DFT results

crystal & space group & method & result \\
\hline
YCuSnTe3 & Pnma & r2SCAN+rVV10 & energy above hull 46 meV/atom; cohesive energy 4.01 eV/atom; density 6.41 g/cm³; formation energy with spin-orbit coupling -0.757 eV/atom \\
V2AgNaO4F4 & P2/c, monoclinic & DFT (r2SCAN) & energy above hull 0.0 meV/atom; cohesive energy 4.90 eV/atom; density 4.19 g/cm³ \\